Simulation summary

compound; space group; theory; remark; ΔEf [eV/atom]
Ti₃Pt₂PdZn₂Al; Amm2; r²SCAN+rVV10+SOC; doubtful: it includes the strain energy of another functional's geometry; -0.8